Q: What does r²SCAN give for monoclinic Hf3Mo9N16 (P2/m, #10)?
A: The conventional cell volume (56 atoms) is 624.4 Å³.

Task: estimate the r²SCAN result for Ti3Ta3Al2C4 (P3m1).
Answer: cell volume 156.2 Å³, number of formula units Z 1 and volume per atom 13.02 Å³

Q: What does PBEsol give for triclinic CaMg3Bi2N6 (P1, #1)?
A: The unit-cell volume is 183.2 Å³, the number of formula units Z is 1 and the volume per atom is 15.27 Å³.

Q: What does r²SCAN give for monoclinic HfTiNb2Co2Si4 (Cm, #8)?
A: The unit cell volume is 285.7 Å³ and the number of formula units Z is 2.

Q: What does PBEsol give for galena (lead sulfide) (Fm-3m, #225)?
A: The volume of the unit cell (Z = 4) is 205.7 Å³.

Task: estimate the MS0 result for cubic Li2PbSn (F-43m, #216).
Answer: cell volume (Z = 4) 374.0 Å³

Task: estimate the PBEsol result for ZrHfCN (R3m).
Answer: cell volume (hexagonal axes) 144.5 Å³ and number of atoms in the cell 12

Q: What does r²SCAN give for LaNi4Pt (Cmmm)?
A: The unit-cell volume (Z = 2) is 178.6 Å³.

Task: estimate the PBE+U result for tetragonal Eu6Hf3Zr2S16 (I4/mmm, #139).
Answer: cell volume 1349 Å³ and number of atoms in the cell 54

Q: What does r²SCAN give for tetragonal Zr4InGa (P4/mcc, #124)?
A: The conventional cell volume (12 atoms) is 260.2 Å³.

Task: estimate the PBE result for Cs2NaYF6 (Fm-3m).
Answer: unit cell volume (40 atoms) 779.6 Å³

Q: What does PBEsol give for hexagonal BaRu2 (P6/mmm, #191)?
A: The volume of the conventional unit cell is 74.74 Å³, the number of formula units Z is 1 and the volume per atom is 24.91 Å³.

Q: What does PBEsol give for Nb4TaMo3 (P4/mmm)?
A: The unit cell volume is 132.8 Å³ and the number of atoms in the cell is 8.

Task: estimate the r²SCAN result for monoclinic AgGaGe2Se6 (Cc, #9).
Answer: unit cell volume (Z = 4) 1092 Å³ and volume per atom 27.29 Å³

Task: estimate the r²SCAN result for RbB2PO6 (Pna21).
Answer: cell volume V (Z = 4) 533.2 Å³

Task: estimate the r2SCAN+rVV10 result for tetragonal Cs2CdBr2F2 (I4/mmm, #139).
Answer: unit cell volume (14 atoms) 383.9 Å³